Computed values

r2SCAN+rVV10 run on Sb1 Th1 Zr1 (P4/nmm) finished: ΔHf = -0.80 eV per atom
r2SCAN meta-GGA run on Cs2 Ga2 Ge1 Sb4 (Ibam) finished: ρ = 4.91 g/cm3, energy above the convex hull of competing phases = 40 meV atom⁻¹, cohesion energy = 2.70 eV per atom